DFT results

We ran DFT (LDA) on cubic sodium thiophosphate and found that its unit cell volume is 315.2 Å³ and its number of atoms in the cell is 16.

When Ba2NiPd3P8 [P-4m2] is calculated with DFT-PBEsol, the unit cell volume (Z = 1) is 263.7 Å³.

When Ta2VMn [P4/mmm, #123] is calculated with DFT-r2SCAN, the unit cell volume (4 atoms) is 59.72 Å³ and the volume per atom is 14.93 Å³.

When CuInSe2 (copper indium diselenide) [P-4m2, #115] is calculated with DFT-PBEsol, the unit cell volume (4 atoms) is 96.56 Å³ and the volume per atom is 24.14 Å³.

We ran WC on Zn2HgSeTe2 [I-4m2, #119] and found that its unit cell volume is 335.6 Å³ and its number of formula units Z is 2.

When TiTa4 [I4/m, #87] is calculated with DFT-r2SCAN, the unit cell volume (10 atoms) is 178.7 Å³ and the volume per atom is 17.87 Å³.

When FeCo5Au2N2 [I4/mmm] is calculated with PET-OMat-S (machine-learned potential), the unit cell volume (Z = 2) is 226.8 Å³.

We ran DFT-r2SCAN on HfTiZr4Si4 [P4/m] and found that its unit cell volume is 180.9 Å³, its number of formula units Z is 1 and its volume per atom is 18.09 Å³.

When In2GaAsSb2 [Pm, #6] is calculated with DFT-r2SCAN, the unit cell volume (12 atoms) is 370.0 Å³.

When Ti5TaSb2 [P-4m2, #115] is calculated with DFT-PBEsol, the unit cell volume is 137.7 Å³ and the number of atoms in the cell is 8.

We ran PET-MAD-S 1.6 (machine-learned potential) on Sc3InY2N6 [Pmmm, #47] and found that its unit cell volume is 152.8 Å³, its number of atoms in the cell is 12 and its volume per atom is 12.74 Å³.

When Ca5Bi3 [P63/mcm, #193] is calculated with r2SCAN+rVV10, the unit cell volume (Z = 2) is 512.5 Å³.